Computed values

Compound	Space group	Functional	Result
Rh5Ti3B2	P4/mbm	r²SCAN	volume of the conventional unit cell 256.6 Å³; number of formula units Z 2; volume per atom 12.83 Å³
CaAlLaAg	P4mm	r2SCAN+SOC	volume of the conventional unit cell 105.9 Å³; number of formula units Z 1
W2Ta	I4/mmm	LDA	unit-cell volume (Z = 2) 95.19 Å³
A15 HgZr3	-	r²SCAN	cell volume V (Z = 2) 174.2 Å³; volume per atom 21.77 Å³
VTaCN	R3m	PBEsol	cell volume V (hexagonal axes) 117.7 Å³; number of atoms in the cell 12
Hf2GaZn2N5	R3m	r2SCAN+rVV10	unit cell volume (hexagonal axes) 355.2 Å³; number of formula units Z 3; volume per atom 11.84 Å³
SnNiCuIn	F-43m	PET-OMat-S (machine-learned potential)	unit cell volume (Z = 4) 287.0 Å³
Mg4Cd3O7	Imm2	PET-OMat-S (machine-learned potential)	cell volume 395.4 Å³; number of formula units Z 2
Pd2NiO5	P-1	r2SCAN+U	unit cell volume 173.3 Å³; number of formula units Z 2; volume per atom 10.83 Å³
Mg5CdSe6	P3m1	PBEsol	cell volume V (Z = 1) 318.0 Å³; volume per atom 26.50 Å³
Ga4Mg4PN3	I4mm	HSE06	volume of the unit cell (Z = 2) 349.1 Å³; volume per atom 14.54 Å³
Zn6S5Se	P3m1	PBE+D3(BJ)	unit-cell volume (Z = 1) 238.7 Å³
SiGeO4	Cmmm	TPSS	volume of the unit cell (12 atoms) 105.6 Å³; volume per atom 8.800 Å³
PbLiOBr	Pnma	r2SCAN+rVV10	cell volume V 348.0 Å³; number of formula units Z 4; volume per atom 21.75 Å³
Ga15CuAs15At	Cm	r2SCANh	volume of the conventional unit cell 1484 Å³; number of formula units Z 2; volume per atom 23.18 Å³
Rh2V	I4/mmm	PBEsol	unit cell volume 79.89 Å³; number of formula units Z 2
CrCaO3	Pnma	r²SCAN	conventional cell volume 208.8 Å³; number of formula units Z 4
RuMoGe	Pnma	r²SCAN	conventional cell volume 177.7 Å³; number of formula units Z 4; volume per atom 14.81 Å³
Zr2CO	P4/mmm	MACE-MPA-0 (machine-learned potential)	unit cell volume (4 atoms) 50.29 Å³; volume per atom 12.57 Å³
Mo2V2Sc3CaC8	P3m1	PBEsol	cell volume (16 atoms) 175.5 Å³
SnHgF6	R-3	LDA	unit cell volume (hexagonal axes, 24 atoms) 327.7 Å³
Ba2Sc4HfZrO12	Pm	PBEsol	cell volume V 250.7 Å³; number of formula units Z 1; volume per atom 12.54 Å³
TaYMgSrO6	F-43m	vdW-DF-cx	unit-cell volume 491.8 Å³; number of atoms in the cell 40
alpha-MgSO4	-	PBEsol	cell volume V 265.1 Å³; number of formula units Z 4